DFT results

compound; space group; functional; remark; result
Sr5In2Sn; I4/mcm; r2SCAN meta-GGA; -; "unit cell volume 1242 Å³; number of atoms in the cell 32; volume per atom 38.80 Å³"
CaY2GaO; P4/mmm; r2SCAN meta-GGA; -; "unit cell volume 103.7 Å³; number of formula units Z 1; volume per atom 20.74 Å³"
Ta2Ag; Fmmm; vdW-DF-cx; -; unit cell volume (Z = 4) 208.1 Å³
Pd5CoSi2Ge; Pm; MACE-MPA-0 (machine-learned potential); -; unit cell volume (9 atoms) 127.7 Å³
hexagonal BiPO4; P3121; HSE06 hybrid DFT; -; "unit cell volume 277.0 Å³; number of formula units Z 3"
LiMg2Zn3Be3ScSe10; Pm; r2SCAN meta-GGA; -; unit cell volume (20 atoms) 408.0 Å³
La3Ti2N6; I4/mmm; r2SCAN meta-GGA; -; unit cell volume (22 atoms) 320.1 Å³
Ba3Sr2N2S2; Cm; r2SCAN meta-GGA; -; "unit cell volume (18 atoms) 510.9 Å³; volume per atom 28.38 Å³"
Pr3Cu4Sn4; Immm; r2SCAN meta-GGA; -; "unit cell volume (22 atoms) 487.5 Å³; volume per atom 22.16 Å³"
FePt2Ni9; P4/mmm; DFT (PBEsol); -; "unit cell volume (Z = 1) 135.7 Å³; volume per atom 11.31 Å³"
CrCoPt2; P4/mmm; MS-PBEl; -; unit cell volume (4 atoms) 54.26 Å³
infinite-layer SrFeO2; P4/mmm; r²SCAN+U+rVV10; -; "unit cell volume (Z = 1) 54.80 Å³; volume per atom 13.70 Å³"
In2Ga2SSe3; P3m1; SevenNet-0+D3(BJ) (machine-learned potential); -; "unit cell volume 211.2 Å³; number of atoms in the cell 8; volume per atom 26.41 Å³"
MgPbF6; Fm-3m; mBEEF; -; "unit cell volume (Z = 4) 525.6 Å³; volume per atom 16.43 Å³"
Ti5Sn2Si; I4/mcm; DFT (PBE); -; "unit cell volume 564.2 Å³; number of atoms in the cell 32"
chalcopyrite lithium indium telluride; I-42d; vdW-DF3-opt2; -; unit cell volume (Z = 4) 531.0 Å³
PbSeS; Ima2; PET-MAD-S 1.6 (machine-learned potential); -; "unit cell volume 308.1 Å³; number of atoms in the cell 12; volume per atom 25.68 Å³"
CaCu5-type SrCu5; -; r2SCAN meta-GGA; -; unit cell volume (6 atoms) 94.02 Å³
CoNi3; R-3m; HSE06 hybrid DFT; doubtful: the cell isn't fully relaxed; "unit cell volume (hexagonal axes) 133.4 Å³; number of formula units Z 3; volume per atom 11.12 Å³"
Fe5Mn3; I4/mmm; r2SCAN meta-GGA; doubtful; unit cell volume (16 atoms) 207.4 Å³
ZrTiSi2; Amm2; HSE06 hybrid DFT; -; "unit cell volume 128.9 Å³; number of formula units Z 2; volume per atom 16.11 Å³"
Mn3Ni; Pm-3m; DFT (PBEsol); doubtful; "unit cell volume 41.05 Å³; number of formula units Z 1; volume per atom 10.26 Å³"
Ag6CuNiIn4; Cm; SevenNet-0 (machine-learned potential); -; unit cell volume (Z = 2) 439.4 Å³
nickel monosilicide; Pmmn; r2SCAN meta-GGA; -; unit cell volume (Z = 2) 45.23 Å³